Calculated properties

- trigonal Bi$_2$HfNi (space group P3m1, no. 156): DFT-LDA net spin moment 0.00 μ_B/atom
- BaTeO3 (space group R3c): optB86b-vdW net spin moment 0.00 μ_B/atom
- Fe4ZnB4 (space group Immm): r2SCAN meta-GGA net spin moment 0.83 μ_B/atom
- orthorhombic BCl$_4$I$_2$W (space group Pmm2, no. 25): r2SCAN+D4 net spin moment 0.00 μ_B/atom
- trigonal LiSe$_2$Y (space group P3m1, no. 156): r2SCAN meta-GGA net spin moment 0.00 μ_B/atom
- hexagonal SnYb$_2$ (space group P6$_3$/mmc, no. 194): r2SCAN meta-GGA net spin moment 0.00 μ_B/atom
- tetragonal BiNdO$_6$Ra$_2$ (space group I4/m, no. 87): r2SCAN meta-GGA (remark: 4f moments left out) net spin moment 0.00 μ_B/atom
- Ba3WO6 (space group Fm-3m): HSE06 hybrid DFT net spin moment 0.00 μ_B/atom
- double perovskite La$_2$LiO$_6$Ta: DFT (PBE) net spin moment 0.00 μ_B/atom
- tetragonal Ho$_4$OsZn$_3$ (space group P4/mmm, no. 123): r2SCAN meta-GGA (remark: 4f moments left out) net spin moment 0.00 μ_B/atom
- monoclinic B$_4$IrNb$_4$ (space group C2/m, no. 12): DFT (PBE) net spin moment 0.00 μ_B/atom
- trigonal HO$_3$Rb$_3$Sn$_2$ (space group P$\bar{3}$m1, no. 164): vdW-DF3-opt2 net spin moment 0.00 μ_B/atom
- cubic Rh$_3$Sr$_4$ (space group I$\bar{4}$3d, no. 220): r2SCAN meta-GGA net spin moment 0.00 μ_B/atom
- tetragonal FeMn$_4$Ni (space group P4/mmm, no. 123): r2SCAN meta-GGA net spin moment 0.14 μ_B/atom
- tetragonal Be$_2$CaIr$_2$ (space group I4/mmm, no. 139): r2SCAN meta-GGA net spin moment 0.00 μ_B/atom
- La2Mn2GaGe3 (space group I-4m2): DFT (PBE) net spin moment 0.00 μ_B/atom
- monoclinic Br$_7$ClNbSi (space group C2/m, no. 12): r2SCAN+rVV10 net spin moment 0.00 μ_B/atom
- KYb(CO3)2 (space group R-3): r2SCAN meta-GGA (remark: the magnetic order is undecided) net spin moment 0.10 μ_B/atom
- rhombohedral Ba$_7$Ho$_2$O$_{24}$Ti$_7$ (space group R3, no. 146): r2SCAN meta-GGA (remark: 4f moments left out) net spin moment 0.00 μ_B/atom
- TiSiO4 (space group I-4): r2SCAN meta-GGA net spin moment 0.00 μ_B/atom
- monoclinic Ir$_2$W (space group C2/m, no. 12): r2SCAN meta-GGA net spin moment 0.00 μ_B/atom
- trigonal iron(III) oxyhydroxide (FeO(OH)) (space group P31m, no. 157): r2SCAN+U net spin moment 0.42 μ_B/atom
- orthorhombic AgAsMoO$_6$ (space group Pca2$_1$, no. 29): r2SCANh net spin moment 0.00 μ_B/atom
- tetragonal IrLuScZn (space group P4/nmm, no. 129): r2SCAN meta-GGA net spin moment 0.00 μ_B/atom